Computed values

- La2C2N4IBr (Pm): LDA (remark: doubtful) me* 1.76 m0
- BeAsH (Pmc21): r2SCAN me* 0.16 m0
- NbSe2Cl2, two-dimensional crystal, -1% in-plane uniaxial strain perpendicular to the shortest lattice vector: HSE06 me* 1.21 m0
- sodium palladium gallium oxide (NaPdGaO4) (Imma): r2SCAN me* 0.80 m0
- Cu2NiTi3(PO4)6 (P1): r2SCAN+U me* 10.00 m0
- lead platinum oxide (PbPtO3) (Cmcm), constrained to the BaPtO3 lattice: r2SCAN me* 0.81 m0
- RbTaMoO6 (Imma): r2SCAN me* 2.40 m0
- alpha-La2WO6, -0.75% (001) biaxial strain: rev-vdW-DF2 me* 1.41 m0
- SrCdAsF (P4/nmm): r2SCAN me* 0.23 m0
- C12H13N2O8V (P-1): r2SCAN+rVV10 me* 5.60 m0
- SrHOI (C2/m): r2SCAN me* 0.33 m0
- H2CdF4 (C2/m), P = 2.5 GPa: TASK me* 0.58 m0